Simulation summary

C-terminated W2C(110) (ζ-Fe2N type)–Au(111) interface by r2SCAN+rVV10 -> work of interfacial separation per unit area 2.18 J m⁻², adhesion energy Wad (capped at twice the metal's surface energy) 2.18 J m⁻², contact angle (CA) 39.0 deg, interlayer distance at the interface 2.15 angstrom
LuS(100) with a Mo(110) overlayer by r2SCAN+rVV10 -> interface separation energy 2.39 J m⁻², smallest cross-interface atomic separation 2.62 angstrom, work function of the film minus that of the substrate 2.23 eV